Calculated properties

Compound & Symmetry & Functional & Imaginary part of the interband dielectric function at 0.5 eV & Imaginary part of the interband dielectric function at 0.75 eV & Imaginary part of the interband dielectric function at 1 eV & Imaginary part of the interband dielectric function at 1.25 eV & Imaginary part of the interband dielectric function at 1.5 eV & Imaginary part of the interband dielectric function at 2 eV \\
\hline
ScNi2Al4 & Pnma & r²SCAN & 69 & 47 & 33 & 27 & 20 & 15 \\
Sn3CuSr & No. 107 & r²SCAN & 46 & 40 & 27 & 20 & 25 & 24 \\